r2SCAN+rVV10 gives C2H8Cl2CoN4S2 (space group Cc) a dE_g/dP of -39.4 meV/GPa, a computed V(dE_g/dV) of 0.54 eV, a computed aV (lowest direct gap) of 0.80 eV, a logarithmic derivative of the magnetic moment with respect to volume of 0.01 and a bulk modulus −V(∂P/∂V) of 13.8 GPa.
r2SCAN+U gives BaFe2(SeO3)4 (space group P2/c) a dE_g/dP of 9.6 meV/GPa, a computed V(dE_g/dV) of -0.51 eV, a computed aV (lowest direct gap) of -0.35 eV, a logarithmic derivative of the magnetic moment with respect to volume of 0.00 and a bulk modulus −V(∂P/∂V) of 52.6 GPa.
r2SCAN predicts that orthorhombic MnGeN2 (manganese germanium nitride) (space group Pna21, no. 33) has a dE_g/dP of 18.5 meV/GPa, a computed V(dE_g/dV) of -3.08 eV, a computed aV (lowest direct gap) of -3.16 eV, a logarithmic derivative of the magnetic moment with respect to volume of 0.28 and a bulk modulus −V(∂P/∂V) of 167 GPa.
r2SCAN+rVV10 gives monoclinic C7H11N3O5 (space group P21, no. 4) a dE_g/dP of -69.3 meV/GPa, a computed V(dE_g/dV) of 1.07 eV, a computed aV (lowest direct gap) of 0.77 eV and a bulk modulus −V(∂P/∂V) of 15.4 GPa.
r2SCAN predicts that tetragonal CaSiP2 (space group P41212, no. 92) has a dE_g/dP of -10.1 meV/GPa, a computed V(dE_g/dV) of 0.65 eV, a computed aV (lowest direct gap) of 0.65 eV and a bulk modulus −V(∂P/∂V) of 64.6 GPa.
r2SCAN gives monoclinic SrP2TeO8 (space group P21/c, no. 14) a dE_g/dP of 2.9 meV/GPa, a computed V(dE_g/dV) of -0.19 eV, a computed aV (lowest direct gap) of -0.19 eV and a bulk modulus −V(∂P/∂V) of 64.0 GPa.
r2SCAN gives monoclinic Ba3In2(PO4)4 (space group P21/c, no. 14) a dE_g/dP of 84.3 meV/GPa, a computed V(dE_g/dV) of -4.42 eV, a computed aV (lowest direct gap) of -4.42 eV and a bulk modulus −V(∂P/∂V) of 52.5 GPa.
r2SCAN gives monoclinic ordered K0.5Li0.5NdMo2O8 (space group C2/c, no. 15) (remark: 4f levels left out) a dE_g/dP of -45.2 meV/GPa, a computed V(dE_g/dV) of 2.08 eV, a computed aV (lowest direct gap) of 1.43 eV and a bulk modulus −V(∂P/∂V) of 46.0 GPa.